DFT results

Ag3RbS2 [C2/m] by r²SCAN => electron mass (at 16° from c) 0.25 m_e, electron mass (along b) 0.26 m_e, electron mass (at 16° from the normal to the bc plane) 0.30 m_e